Calculated properties

At the r2SCAN+SOC level, hole carriers in zinc thiogallate (ZnGa2S4) [P-42m, tetragonal] shows a Seebeck coefficient at 600 K and a carrier concentration of 1e+18 cm⁻³ of 748 uV/K, a Seebeck coefficient at 600 K and a carrier concentration of 1e+19 cm⁻³ of 550 uV/K, a Seebeck coefficient at 600 K and a carrier concentration of 1e+20 cm⁻³ of 354 uV/K and a Seebeck coefficient at 600 K and a carrier concentration of 1e+21 cm⁻³ of 176 uV/K.
According to r2SCAN+SOC, holes in Ba2MgSi2O7 [C2/c] has a Seebeck coefficient at 600 K and a carrier concentration of 1e+18 cm⁻³ of 780 uV/K, a Seebeck coefficient at 600 K and a carrier concentration of 1e+19 cm⁻³ of 581 uV/K, a Seebeck coefficient at 600 K and a carrier concentration of 1e+20 cm⁻³ of 383 uV/K and a Seebeck coefficient at 600 K and a carrier concentration of 1e+21 cm⁻³ of 190 uV/K.
At the HSE06+SOC level, conduction-band electrons in BaAg2SnSe2S2 [C2, monoclinic] shows a Seebeck coefficient at 600 K and a carrier concentration of 1e+18 cm⁻³ of -427 uV/K, a Seebeck coefficient at 600 K and a carrier concentration of 1e+19 cm⁻³ of -235 uV/K and a Seebeck coefficient at 600 K and a carrier concentration of 1e+20 cm⁻³ of -84 uV/K.
According to r2SCAN+SOC, holes in AgCuHgSiS4 [I-4] (remark: The undoped crystal's own electrons and holes change the coefficient by 10 μV/K or more up to 10¹⁸ per cm³ at 600 K and up to 10¹⁹ at 900 K, and the second set's often at heavier doping and lower temperature too. Those values, of which some even have their sign reversed, hang on the gap, and on giving electrons and holes the same relaxation time. r2SCAN usually makes a gap too narrow. HSE06 gives these bands a gap of 1.45 eV) has a Seebeck coefficient at 600 K and a carrier concentration of 1e+18 cm⁻³ of 556 uV/K, a Seebeck coefficient at 600 K and a carrier concentration of 1e+19 cm⁻³ of 569 uV/K, a Seebeck coefficient at 600 K and a carrier concentration of 1e+20 cm⁻³ of 376 uV/K and a Seebeck coefficient at 600 K and a carrier concentration of 1e+21 cm⁻³ of 191 uV/K.
At the r2SCAN+SOC level, hole carriers in calcium hexaaluminate (CaAl12O19) [P63/mmc, hexagonal] shows a Seebeck coefficient at 600 K and a carrier concentration of 1e+18 cm⁻³ of 625 uV/K, a Seebeck coefficient at 600 K and a carrier concentration of 1e+19 cm⁻³ of 427 uV/K, a Seebeck coefficient at 600 K and a carrier concentration of 1e+20 cm⁻³ of 229 uV/K and a Seebeck coefficient at 600 K and a carrier concentration of 1e+21 cm⁻³ of 43 uV/K.
At the r2SCAN+SOC level, hole carriers in Co2PdNb4Se12 [C2/m, monoclinic] (remark: The undoped crystal's own electrons and holes change the coefficient by 10 μV/K or more up to 10²⁰ per cm³ at 300 K, up to 10²¹ at 600 K and up to 10²¹ at 900 K, and the second set's often at heavier doping and lower temperature too. Those values, of which some even have their sign reversed, hang on the overlap, and on giving electrons and holes the same relaxation time. r2SCAN can close a real gap) shows a Seebeck coefficient at 600 K and a carrier concentration of 1e+20 cm⁻³ of -12 uV/K and a Seebeck coefficient at 600 K and a carrier concentration of 1e+21 cm⁻³ of 33 uV/K.
According to HSE06+SOC, conduction-band electrons in barium tetragermanate (BaGe4O9) [P321, trigonal] has a Seebeck coefficient at 600 K and a carrier concentration of 1e+18 cm⁻³ of -459 uV/K, a Seebeck coefficient at 600 K and a carrier concentration of 1e+19 cm⁻³ of -265 uV/K and a Seebeck coefficient at 600 K and a carrier concentration of 1e+20 cm⁻³ of -101 uV/K.
According to HSE06+SOC, hole carriers in Mg3Si9B36C [R3m, rhombohedral] has a Seebeck coefficient at 600 K and a carrier concentration of 1e+18 cm⁻³ of 673 uV/K, a Seebeck coefficient at 600 K and a carrier concentration of 1e+19 cm⁻³ of 475 uV/K, a Seebeck coefficient at 600 K and a carrier concentration of 1e+20 cm⁻³ of 279 uV/K and a Seebeck coefficient at 600 K and a carrier concentration of 1e+21 cm⁻³ of 106 uV/K.